BaMoO4 (Cmcm) / PBEsol / unit cell volume 448.5 Å³ / number of atoms in the cell 24
HfZrSnS₆ (Cm) / HSE06+D3(BJ) / volume of the conventional unit cell 388.6 Å³ / number of atoms in the cell 18